Within r2SCAN, TiIr6Zn5 (Cmmm, #65) is found to have a Ti 3d partial density of states at the Fermi level per eV per Ti atom of 0.30, an Ir 5d partial density of states at the Fermi level per eV per Ir atom of 0.47 and a Zn 3d partial density of states at the Fermi level per eV per Zn atom of 0.027.
CaRhP (I4_1md, #109) was studied in r2SCAN, where its Ca 3d partial density of states at the Fermi level per eV per Ca atom equals 0.23, its Rh 4d partial density of states at the Fermi level per eV per Rh atom equals 0.68 and its P 3p partial density of states at the Fermi level per eV per P atom equals 0.47.
Y8GaP3Te4 (R-3m, #166) was studied in r²SCAN+rVV10, where its Y 4d partial density of states at the Fermi level per eV per Y atom equals 0.49, its Ga 4s partial density of states at the Fermi level per eV per Ga atom equals 0.003, its Ga 4p partial density of states at the Fermi level per eV per Ga atom equals 0.32, its P 3p partial density of states at the Fermi level per eV per P atom equals 0.050, its Te 5s partial density of states at the Fermi level per eV per Te atom equals 0.002 and its Te 5p partial density of states at the Fermi level per eV per Te atom equals 0.081.
Mo4P3 (Pnma, #62) was studied in r2SCAN, where its Mo 4d partial density of states at the Fermi level per eV per Mo atom equals 0.77 and its P 3p partial density of states at the Fermi level per eV per P atom equals 0.082.
Within r2SCAN, Mg2FeCo3 (R-3m, #166) is found to have a Fe 3d partial density of states at the Fermi level per eV per Fe atom of 0.69 and a Co 3d partial density of states at the Fermi level per eV per Co atom of 0.56.
Within r2SCAN, Nb4SnC2As (P-6m2, #187) is found to have a Nb 4d partial density of states at the Fermi level per eV per Nb atom of 0.74, a Sn 5s partial density of states at the Fermi level per eV per Sn atom of 0.044, a Sn 5p partial density of states at the Fermi level per eV per Sn atom of 0.25, a C 2p partial density of states at the Fermi level per eV per C atom of 0.098, an As 4s partial density of states at the Fermi level per eV per As atom of 0.020 and an As 4p partial density of states at the Fermi level per eV per As atom of 0.15.
Within r2SCAN, Mg2AgBi (P4/mmm, #123) is found to have an Ag 4d partial density of states at the Fermi level per eV per Ag atom of 0.028, a Bi 6s partial density of states at the Fermi level per eV per Bi atom of 0.020 and a Bi 6p partial density of states at the Fermi level per eV per Bi atom of 0.49.
Sc3Zn5 (I4/mmm, #139) was studied in r2SCAN, where its Sc 3d partial density of states at the Fermi level per eV per Sc atom equals 0.45 and its Zn 3d partial density of states at the Fermi level per eV per Zn atom equals 0.006.
Within r²SCAN+rVV10, Ba2RhPd3Bi4 (P-4m2, #115) is found to have a Ba 5d partial density of states at the Fermi level per eV per Ba atom of 0.53, a Rh 4d partial density of states at the Fermi level per eV per Rh atom of 1.10, a Pd 4d partial density of states at the Fermi level per eV per Pd atom of 0.31, a Bi 6s partial density of states at the Fermi level per eV per Bi atom of 0.044 and a Bi 6p partial density of states at the Fermi level per eV per Bi atom of 0.56.
Within r²SCAN+rVV10, Te (Pm-3m) is found to have a Te 5s partial density of states at the Fermi level per eV per Te atom of 0.029 and a Te 5p partial density of states at the Fermi level per eV per Te atom of 0.50.
YPd2Au5 (Pbam, #55) was studied in r2SCAN, where its Y 4d partial density of states at the Fermi level per eV per Y atom equals 0.40, its Pd 4d partial density of states at the Fermi level per eV per Pd atom equals 0.17 and its Au 5d partial density of states at the Fermi level per eV per Au atom equals 0.059.
Within r2SCAN, ordered ZrAsSe0.5S0.5 (Imm2, #44) is found to have a Zr 4d partial density of states at the Fermi level per eV per Zr atom of 0.26, an As 4s partial density of states at the Fermi level per eV per As atom of 0.004, an As 4p partial density of states at the Fermi level per eV per As atom of 0.14, a Se 4p partial density of states at the Fermi level per eV per Se atom of 0.062 and a S 3p partial density of states at the Fermi level per eV per S atom of 0.056.
Within r2SCAN, full-Heusler Ni2ZrGa is found to have a Ni 3d partial density of states at the Fermi level per eV per Ni atom of 0.86, a Zr 4d partial density of states at the Fermi level per eV per Zr atom of 0.85, a Ga 4s partial density of states at the Fermi level per eV per Ga atom of 0.026 and a Ga 4p partial density of states at the Fermi level per eV per Ga atom of 0.41.
RhAu2Sn4 (C2/m, #12) was studied in r2SCAN, where its Rh 4d partial density of states at the Fermi level per eV per Rh atom equals 0.40, its Au 5d partial density of states at the Fermi level per eV per Au atom equals 0.080, its Sn 5s partial density of states at the Fermi level per eV per Sn atom equals 0.063 and its Sn 5p partial density of states at the Fermi level per eV per Sn atom equals 0.38.
Within r2SCAN, La2Cu2Zn (Cmmm, #65) is found to have a La 5d partial density of states at the Fermi level per eV per La atom of 1.20, a La 4f partial density of states at the Fermi level per eV per La atom of 0.14, a Cu 3d partial density of states at the Fermi level per eV per Cu atom of 0.074 and a Zn 3d partial density of states at the Fermi level per eV per Zn atom of 0.017.
titanium tritelluride (Cmcm, #63) was studied in r²SCAN+rVV10, where its Ti 3d partial density of states at the Fermi level per eV per Ti atom equals 0.37, its Te 5s partial density of states at the Fermi level per eV per Te atom equals 0.012 and its Te 5p partial density of states at the Fermi level per eV per Te atom equals 0.24.